Simulation summary

At the r²SCAN + spin-orbit coupling level, mobile electrons in BeHgTe2 [I-42d, No. 122] shows a maximum PF/τ at 300 K of 15 ×10¹⁰ W/(m K² s), a maximum PF/τ at 600 K of 44 ×10¹⁰ W/(m K² s) and a maximum PF/τ at 900 K of 74 ×10¹⁰ W/(m K² s).
According to r²SCAN+rVV10 with HSE06 band edges, C on As's site in Ga2SbAs [I-42d] (in the growth that favours it most) has a defect formation energy ΔHD,q (q = 0, EF = EV) of 1.99 eV and a defect formation energy ΔHD,q (q = -1, EF = EV) of 2.00 eV.
At the r²SCAN level, orthorhombic YF3 [Pnma] shows a 11 component of the elastic stiffness tensor in Voigt notation of 221 GPa, a 12 component of the elastic stiffness tensor in Voigt notation of 98.3 GPa, a 13 component of the elastic stiffness tensor in Voigt notation of 122 GPa, a 22 component of the elastic stiffness tensor in Voigt notation of 240 GPa, a 23 component of the elastic stiffness tensor in Voigt notation of 60.8 GPa and a 33 component of the elastic stiffness tensor in Voigt notation of 141 GPa.
According to r²SCAN+rVV10, SrAl4Te7 [Pmn21] has a conduction-band effective mass of 0.47 m₀.
According to r²SCAN, HfMn2Ni9 [P4/mmm] has a shortest Mn–Ni distance of 2.50 Å, a shortest Ni–Ni distance of 2.50 Å and a shortest Hf–Ni distance of 2.55 Å.
According to r²SCAN, Al9Si2O16(BO3) [Cm] has an optical dielectric constant calculated with r2SCAN of 2.68.
According to GGA-PBEsol, trirutile-type Ta2MgO6 has a static dielectric constant ε0 of 31.9. Experimentally, it has a static permittivity of 30.3 (ceramic, at microwave frequencies).
According to r²SCAN, Cu3FrO2 [P-3m1, No. 164] has a conduction-band effective mass of 1.10 m₀.